First-principles data

Au2BaO2 in No. 141 was studied in r2SCAN, where its unit-cell volume (Z = 4) equals 382.8 Å³.